Calculated properties

crystal  space group  method  result
O10Pb5V2  P1  PBE  cell volume V 335.2 Å³; number of formula units Z 1; volume per atom 19.72 Å³
CoNiSi8V2  R3m  PBE  conventional cell volume (hexagonal axes, Z = 3) 507.4 Å³
Cd2SSe  Cm  Stillinger-Weber (force field)  conventional cell volume 419.7 Å³; number of atoms in the cell 16
cubic Br3CsPb  Pm-3m  MACE-MPA-0 (machine-learned potential)  volume of the conventional unit cell 217.4 Å³; number of atoms in the cell 5
GeMnS2  C2/m  PET-OMat-S (machine-learned potential)  cell volume V 149.0 Å³; number of atoms in the cell 8
zinc-blende CSn  -  AM05  volume of the conventional unit cell (8 atoms) 127.4 Å³
Sc2AuSi2  I4/mmm  r2SCAN  volume of the unit cell (Z = 2) 187.6 Å³
CaRuSn  P4/nmm  rev-vdW-DF2  volume of the conventional unit cell (Z = 2) 144.1 Å³; volume per atom 24.02 Å³
Mg4Zn2STe5  P3m1  HSE06  conventional cell volume 287.4 Å³; number of atoms in the cell 12
Al5La2O24Sr6Ta3  R-3m  r2SCAN  unit cell volume (hexagonal axes) 1396 Å³; number of atoms in the cell 120
Ga4NSb3  Pm-3m  LDA  cell volume 159.4 Å³; number of atoms in the cell 8
TiCuZn  P4mm  HISS  cell volume (Z = 2) 85.43 Å³
AsGa  -  PBE+D3  volume of the conventional unit cell 190.5 Å³; number of formula units Z 4; volume per atom 23.82 Å³
As5B2Ga3  Imm2  r2SCAN  unit cell volume (20 atoms) 375.6 Å³
InGa4YN6  P3m1  rev-vdW-DF2  unit cell volume 159.7 Å³; number of formula units Z 1
Au2PtSnO4  P-3m1  WC  conventional cell volume 119.5 Å³; number of atoms in the cell 8
WC-type NNb  P-6m2  PBE  cell volume V (2 atoms) 21.85 Å³; volume per atom 10.93 Å³
BrNTh  P4/nmm  r2SCAN  cell volume V 135.0 Å³; number of atoms in the cell 6; volume per atom 22.50 Å³
GeKP  P6_3mc  r2SCAN+rVV10  unit cell volume 148.6 Å³; number of atoms in the cell 6; volume per atom 24.77 Å³
GaIr2YZr  F222  HISS  volume of the conventional unit cell (20 atoms) 391.3 Å³
MoRu2W  Pmmm  PBEsol  volume of the unit cell 57.80 Å³; number of formula units Z 1; volume per atom 14.45 Å³
In2Se4SnU  P2/m  r2SCAN+rVV10  cell volume V 231.2 Å³; number of atoms in the cell 8
Au4Nb  I4/m  vdW-DF2  cell volume V 198.4 Å³; number of formula units Z 2; volume per atom 19.84 Å³
Na2MnF4  I4/mmm  PBEsol  volume of the conventional unit cell 199.8 Å³; number of atoms in the cell 14